1. Mn2RhIr in I4/mmm: r²SCAN total spin moment 0.00 μB per formula unit
2. In2S3 in I41/amd: r2SCAN+rVV10 total spin moment 0.00 μB per formula unit
3. K4Mg3ZnAs4 in P-42m: r²SCAN net magnetic moment 0.00 μB/formula unit
4. tetragonal BaFPZn in P4/nmm: r²SCAN net moment 0.00 μB/formula unit
5. monoclinic Ba<sub>2</sub>IrLaO<sub>6</sub> in C2/m: vdW-DF-cx (remark: other calculations of this phase find no net moment) total spin moment per formula unit 1.89 μB
6. HgZnTe2 in I-42d: r2SCAN+rVV10 net magnetic moment per formula unit 0.00 μB
7. monoclinic Co<sub>3</sub>Ge<sub>6</sub>Li<sub>3</sub>O<sub>16</sub> in P2<sub>1</sub>: r2SCAN+U (remark: the magnetic order is undecided) net magnetic moment 0.00 μB/formula unit
8. orthorhombic Br<sub>6</sub>RaTh in Cmme: r2SCAN+rVV10 total magnetic moment 0.00 μB per formula unit
9. Sc4TiMnNi6 in P-3m1: LDA (remark: another spin order may be lower) magnetic moment 2.64 μB/formula unit
10. hexagonal Ba<sub>2</sub>CuP<sub>2</sub>Pt in P-6m2: r2SCAN+rVV10 net moment 0.00 μB/formula unit
11. orthorhombic CaCuGe<sub>3</sub> in Cmmm: r²SCAN net magnetic moment 0.00 μB per formula unit
12. monoclinic CeLiO<sub>2</sub> in P2<sub>1</sub>/c: r²SCAN (remark: the magnetic order is undecided) magnetic moment per formula unit 1.0 μB
13. Li2CdPuCl8 in P2/m: r2SCAN+U magnetic moment 4.00 μB/formula unit
14. tetragonal CoSiSm in P4/nmm: PBEsol (remark: other calculations of this phase find no net moment) magnetic moment 6.07 μB per formula unit
15. monoclinic La<sub>2</sub>NiO<sub>6</sub>Pt in P2<sub>1</sub>/c: HSE12s (remark: other calculations of this phase find no net moment) magnetic moment 2.0 μB per formula unit
16. kagome Bi<sub>5</sub>CsTi<sub>3</sub>: rVV10 net moment per formula unit 0.00 μB